Simulation summary

Within r2SCAN+rVV10, C10H8BrN3O2 (#2) is found to have a volume of the conventional unit cell of 492.0 Å³, a number of formula units Z of 2 and a volume per atom of 10.25 Å³.